Simulation summary

Within r2SCAN with HSE06 band edges, S-site N (N_S) in Mg5SSe4 (space group Immm) (remark: further charges may be stable) is found to have a zero-phonon line (ZPL) for electron capture at q = 0 of 2.53 eV, a relaxation energy E_rel (electron capture, initial charge 0) of 0.88 eV, an average phonon energy ⟨ħω⟩ for electron trapping at a defect of charge 0 of 29 meV, a lower bound to the Huang-Rhys S factor for electron capture at a centre in charge state 0 of 30.3, a classical energy barrier to non-radiative electron capture by the defect in charge state 0 of 0.77 eV and an emission maximum assuming radiative electron capture by a center of charge 0 of 1.65 eV.
Mn4SiV3 (space group R-3m) was studied in DFT-r2SCAN, where its compression modulus equals 115 GPa.
Within r2SCAN+U, BiCr2FeO8 (space group C2/m) is found to have a Pugh's ductility index (B/G) of 2.07, a longitudinal wave speed cL of 7.03 km s⁻¹, a transverse sound velocity of 3.81 km s⁻¹, an average sound velocity of 4.25 km s⁻¹, a characteristic Debye temperature Θ of 571 K and a κ_min of 1.7 W/m·K.
Po3Sc2 (space group C2/m) was studied in r2SCAN+rVV10, where its average Bader volume of Sc equals 12.5 Å^3 and its average Bader volume of Po equals 44.8 Å^3.
AlCu4Mg3 (space group I4/mmm) was studied in DFT-PBEsol, where its frequency of the lowest Γ-point optical mode (negative values denote imaginary frequencies) equals 55.65 cm-1.
a MoS2 (0001) (P6_3/mmc)/MgGeN2 (010) (Pna2_1) junction was studied in r2SCAN+rVV10, where its ideal work of separation equals 0.367 J/m^2, its d_min (film–substrate) equals 3.11 Å and its interfacial dipole shift equals 0.0881 eV.
Tl substituting for Al (11-fold site) in δ-Pd2Al3 (space group P-3m1) (1 in 27) was studied in r2SCAN-L (remark: doubtful: it includes the strain energy of another functional's geometry), where its ΔE_sub equals 1.69 eV.
Within r2SCAN+U, Ba2SmMoO6 (space group P-1) is found to have a density of states effective mass for electrons of 1.9 m0, a NC (300 K) of 6.4e+19 cm^-3, an energy separation to the next conduction band of the same spin of 0.19 eV, a mh* of 5.0 m0, a valence band DOS mass of 8.6 m0 and an effective valence band density of states (300 K) of 6.3e+20 cm^-3.